We ran r²SCAN+U, quasi-harmonic to first order, at constant pressure, with the electrons' part, if any on BaSr$_{11}$Fe$_8$O$_{24}$ (#12) and found that its isobaric heat capacity Cp at 300 K from r2SCAN with a Hubbard U correction is 937 J/(mol K).

We ran r²SCAN+U, quasi-harmonic to first order, at constant pressure, with the electrons' part, if any on Bi$_2$FeGaO$_6$ (#1) and found that its isobaric heat capacity Cp at 300 K from r2SCAN with a Hubbard U correction is 201 J/(mol K).